DFT results

| compound | symmetry | system | functional | result |
|---|---|---|---|---|
| rock-salt ZrN | Fm-3m | biaxially strained by -1.5% in the (111) plane | GGA-PBEsol | ρ_0λ within the basal plane 6.768 10⁻¹⁶ Ω m²; product of resistivity and electron mean free path along the c direction 6.741 10⁻¹⁶ Ω m²; E_strained − E_unstrained 6.872 meV atom⁻¹; half-trace of the in-plane stress tensor (compression negative) -6.683 GPa |
| tetragonal AlInNbHf | P4mm | - | GGA-PBEsol | ρ_0λ within the basal plane 13.80 10⁻¹⁶ Ω m²; Voigt-Reuss-Hill Poisson ratio ν_VRH 0.289; polycrystalline longitudinal sound velocity 4.780 km s⁻¹; polycrystalline transverse sound velocity 2.605 km s⁻¹; Debye characteristic temperature from elastic data 326.7 K |